Simulation summary

* MnO2 (I41/amd): r²SCAN+U net moment 0.00 μB/formula unit
* Cs2KLaF6 (Fm-3m): r²SCAN total spin moment per formula unit 0.00 μB
* hexagonal PtNi3 (No. 194): HSE12s (remark: doubtful: the cell isn't fully relaxed) total magnetic moment 3.11 μB/formula unit
* cubic IrPSe (No. 198): HSE06+D3 total spin moment per formula unit 0.00 μB
* Na3Li29Cu10Al22 (I-43m): r²SCAN net moment per formula unit 0.00 μB
* monoclinic Cs2Sb2Co2O7 (No. 12): r²SCAN total spin moment per formula unit 0.00 μB
* triclinic Mn3Te4O12 (No. 2): r²SCAN+U net moment per formula unit 0.00 μB
* monoclinic Au2AgNa3Se3 (No. 12): r²SCANh net magnetic moment 0.00 μB per formula unit
* cubic RuCrBa2O6 (No. 225): r²SCAN total magnetic moment 0.00 μB per formula unit
* hexagonal GaRhV (No. 194): r²SCAN magnetic moment 0.00 μB per formula unit
* Ta2Ru3RhB4 (P1): r²SCAN total spin moment 0.71 μB per formula unit
* monoclinic Ni3Pd2Co3 (No. 6): PBE+D2 (remark: another spin order may be lower) net moment 8.35 μB/formula unit
* ZrNbMn2Ge2 (P4mm): PBEsol (remark: another spin order may be lower) magnetic moment 3.97 μB per formula unit
* monoclinic KSbS3 (No. 7): r²SCAN+rVV10 M_tot 0.00 μB per formula unit
* monoclinic BiCs (No. 14): PBE total spin moment per formula unit 0.00 μB
* tetragonal Ag2BrCl (No. 123): r²SCAN net magnetic moment 0.00 μB per formula unit